{"formula": "YbAs (ytterbium arsenide)", "sg": "Fm-3m", "xc": "r2SCAN+rVV10", "remark": "in its own antiferromagnetic order", "total spin moment [μB per formula unit]": 0.00}
{"formula": "Nb2 O8 V1 W1", "sg": "Cmmm", "xc": "DFT-LDA", "remark": "not the ground state", "total spin moment [μB per formula unit]": 1.91}
{"formula": "BeSe (beryllium selenide)", "sg": "P6_3mc", "xc": "HSE06+D3", "net magnetic moment [μB per formula unit]": 0.00}
{"formula": "AgPt2S3", "sg": "P42/mmc", "xc": "r2SCAN meta-GGA", "total magnetic moment [μB/formula unit]": 0.00}
{"formula": "K2 O2 S1 Ti1", "sg": "Cmcm", "xc": "r2SCAN meta-GGA", "total spin moment [μB per formula unit]": 0.00}
{"formula": "NiAs-type chromium antimonide", "xc": "revPBE", "remark": "other calculations of this phase find no net moment", "net magnetic moment [μB per formula unit]": 2.92}
{"formula": "Co3 Mn3 Ni2", "sg": "Immm", "xc": "DFT (PBEsol)", "remark": "doubtful; another spin order may be lower", "magnetic moment [μB per formula unit]": 12.42}
{"formula": "Co8 Cu1 Ni1 Ti2", "sg": "P-4m2", "xc": "DFT (PBEsol)", "remark": "another spin order may be lower", "magnetic moment per formula unit [μB]": 9.05}
{"formula": "Cs1 Pd1 Si1", "sg": "C2/m", "xc": "r2SCAN+rVV10", "total magnetic moment per formula unit [μB]": 0.00}
{"formula": "Ag1 I4 Li1 Mg1", "sg": "I-4", "xc": "r2SCAN+rVV10", "total magnetic moment [μB per formula unit]": 0.00}
{"formula": "Re1 Rh3 W2", "sg": "P2/c", "xc": "r2SCAN meta-GGA", "net moment per formula unit [μB]": 0.00}
{"formula": "Fe1 Ga1 Mn4", "sg": "C2/m", "xc": "DFT (PBEsol)", "remark": "doubtful; other calculations of this phase find no net moment", "M_tot per f.u. [μB]": 2.77}